Within PET-OMAD-S (machine-learned potential), Nb8Pb [I4/mmm] is found to have a formation energy of 0.08 eV/atom.
double perovskite Cs2LiGdCl6 was studied in r2SCAN+rVV10, where its formation energy equals -2.51 eV/atom.
Within AM05, MoPt3 [Pmmn] (remark: doubtful: it includes the strain energy of another functional's geometry) is found to have a formation energy of -0.31 eV/atom.
Y6RuIn2 [Pmm2] was studied in r²SCAN, where its formation energy equals -0.44 eV/atom.